Computed values

Task: estimate the optB88-vdW result for Ag2PS3 (Imm2).
Answer: cell volume (12 atoms) 261.3 Å³